Calculated properties

According to PBE+D3, zinc-blende BAs has a volume of the unit cell of 108.2 Å³ and a number of atoms in the cell of 8. At the r2SCAN level, AgZn2ScO4 (P-3m1) shows a volume of the unit cell of 102.4 Å³ and a number of atoms in the cell of 8. According to PET-OMat-S (machine-learned potential), wurtzite SiC has a unit cell volume of 42.02 Å³, a number of atoms in the cell of 4 and a volume per atom of 10.50 Å³. According to PBEsol, Al1 Ru7 (I4/mmm) has a volume of the conventional unit cell (16 atoms) of 215.8 Å³. At the PBE+U level, Fe3Ag2TeO8 (P-1) shows a unit cell volume of 182.8 Å³, a number of atoms in the cell of 14 and a volume per atom of 13.06 Å³. According to PBE, CsCl-type AuMg has a cell volume of 35.96 Å³, a number of formula units Z of 1 and a volume per atom of 17.98 Å³. According to MACE-MPA-0 (machine-learned potential), Li2LaIn (Fm-3m) has a unit-cell volume of 354.6 Å³ and a number of atoms in the cell of 16. At the revPBE+D3 level, HgIn2S4 (Fd-3m) shows a unit cell volume of 1288 Å³, a number of atoms in the cell of 56 and a volume per atom of 23.00 Å³. According to r2SCAN, Cu6 Pd2 Pt1 (C2/m) has a volume of the unit cell (18 atoms) of 229.7 Å³. According to r2SCAN, Cu2In3Al (P4/mmm) has a volume of the conventional unit cell of 112.4 Å³ and a number of formula units Z of 1. According to PBE, Cd1 Te2 Zn1 (R3̄m) has a unit cell volume (hexagonal axes) of 316.7 Å³, a number of formula units Z of 3 and a volume per atom of 26.39 Å³. According to r2SCAN, BaAg2Ta2O7 (I4/mmm) has a cell volume V (Z = 2) of 340.1 Å³.